Computed values

compound & theory & remark & result \\
\hline
largely disordered HfRu/a-Al$_{2}$O$_{3}$ gate stack, interfacial oxygen 7 nm⁻² & DFT-r2SCAN & a learned potential made the glass & work function Φ of the detached electrode 4.299 eV \\
crystalline MoTiC2 on amorphous Al2O3 & DFT-r2SCAN & a learned potential made the glass & work function Φ of the detached electrode 3.911 eV; unrelaxed work of adhesion 0.943 J/m2 \\
Ta$_{3}$Y/a-Al$_{2}$O$_{3}$ gate stack & DFT-r2SCAN & a learned potential made the glass & work function Φ of the detached electrode 2.873 eV; unrelaxed work of adhesion 2.932 J/m2 \\